Computed values

Within r2SCAN, NbPd3Al2 [P4/mmm] is found to have a hull distance of 35 meV atom⁻¹, a cohesive energy per atom of 5.02 eV per atom, a density of states at the Fermi energy of 0.60 per eV per atom, a bare electronic specific heat coefficient γ of 8.46 mJ/(mol K²) and a ρ of 8.70 g cm⁻³.
Ag₂PtY [I4/mmm, tetragonal] was studied in r2SCAN, where its hull distance equals 85 meV atom⁻¹, its cohesive energy per atom equals 4.48 eV per atom, its density of states at the Fermi energy equals 0.30 per eV per atom, its bare electronic specific heat coefficient γ equals 2.84 mJ/(mol K²), its ρ equals 11.01 g cm⁻³ and its ΔEf with SOC equals -0.570 eV per atom.
CuRhFe₂ [I4/mmm, tetragonal] was studied in r2SCAN, where its hull distance equals 105 meV atom⁻¹, its cohesive energy per atom equals 4.71 eV per atom, its density of states at the Fermi energy equals 0.53 per eV per atom, its bare electronic specific heat coefficient γ equals 5.04 mJ/(mol K²) and its ρ equals 9.22 g cm⁻³.
Mg16ZnAl12 [I-43m] was studied in r2SCAN, where its hull distance equals 31 meV atom⁻¹, its cohesive energy per atom equals 2.47 eV per atom, its density of states at the Fermi energy equals 0.29 per eV per atom, its bare electronic specific heat coefficient γ equals 20.0 mJ/(mol K²) and its ρ equals 2.27 g cm⁻³.
TaHfLaN₃ [P2₁/m, monoclinic] was studied in r2SCAN, where its hull distance equals 63 meV atom⁻¹, its cohesive energy per atom equals 7.04 eV per atom, its density of states at the Fermi energy equals 0.28 per eV per atom, its bare electronic specific heat coefficient γ equals 3.96 mJ/(mol K²), its ρ equals 11.34 g cm⁻³ and its ΔEf with SOC equals -1.597 eV per atom.
Within r2SCAN, Ga₃Pt₉B₄ [P6̄2c, hexagonal] is found to have a hull distance of 0.0 meV atom⁻¹, a cohesive energy per atom of 5.71 eV per atom, a density of states at the Fermi energy of 0.28 per eV per atom, a bare electronic specific heat coefficient γ of 10.7 mJ/(mol K²), a ρ of 15.45 g cm⁻³ and a ΔEf with SOC of -0.405 eV per atom.
Ir₉Ta₂Sc [P4/mmm, tetragonal] was studied in r2SCAN, where its hull distance equals 0.0 meV atom⁻¹, its cohesive energy per atom equals 7.75 eV per atom, its density of states at the Fermi energy equals 0.52 per eV per atom, its bare electronic specific heat coefficient γ equals 14.6 mJ/(mol K²), its ρ equals 19.86 g cm⁻³ and its ΔEf with SOC equals -0.734 eV per atom.
ScNi2RuB [P4/mmm] was studied in r2SCAN, where its hull distance equals 30 meV atom⁻¹, its cohesive energy per atom equals 5.68 eV per atom, its density of states at the Fermi energy equals 0.11 per eV per atom, its bare electronic specific heat coefficient γ equals 1.30 mJ/(mol K²) and its ρ equals 7.45 g cm⁻³.